{"compound": "SrGa4O7 (strontium gallium oxide)", "space_group": "C2/c", "method": "HSE06", "calculated VBM–CBM gap [eV]": 4.37}